Simulation summary

Within r²SCAN, Ta3Ir5 (space group Cmmm) is found to have a total magnetic moment per atom of 0.0 Bohr magnetons per atom. Rh₄Zn₂InGa (space group #123) was studied in r²SCAN, where its absorption cross section per particle volume (C_abs/V) for a small sphere immersed in water, 400 to 700 nm equals 18 μm²/μm³ and its absorption cross section per particle volume (C_abs/V) for a small sphere immersed in water, 700 to 1350 nm equals 7.5 μm²/μm³. SrIn₆Sn₂ (space group #164) was studied in r²SCAN, where its Sn 5p orbital occupancy per atom equals 2.7 and its DOS-weighted average of E − EF over occupied Sn 5p states equals -2.67 eV. ThP(100) (Fm-3m)/Ti₅Si₃(10-10) (P6₃/mcm) was studied in r2SCAN+rVV10, where its work of separation W_sep equals 2.94 J/m^2, its minimum atom–atom distance between film and substrate equals 2.43 angstrom and its contact potential difference V_CPD equals -0.766 eV. Within r2SCAN with HSE06 band edges, the C_As defect in chalcopyrite zinc germanium arsenide (in the growth environment that most promotes this defect) is found to have a formation energy in the 0 charge state with the Fermi level at the valence band maximum of 2.54 eV and a formation energy in the -1 charge state with the Fermi level at the valence band maximum of 2.55 eV. Within r2SCAN+rVV10, P63/mmc Ta3AlC2(0001) on P-6m2 MoC(10-11) is found to have a work of separation W_sep of 5.19 J/m^2, a minimum atom–atom distance between film and substrate of 2.30 angstrom and a contact potential difference V_CPD of 1.07 eV. Within r2SCAN+rVV10, silicon aluminum oxynitride glass (Al/(Si+Al) = 0.47, N/(N+O) = 0.07) (remark: a learned potential made the glass) is found to have a harmonic specific heat at 500 K of 0.989 J g⁻¹ K⁻¹ and a harmonic specific heat at 600 K of 1.05 J g⁻¹ K⁻¹. Within GGA-PBEsol, Zr₃TaN₄ (space group #25) is found to have a room-temperature resistivity of 17 uOhm cm.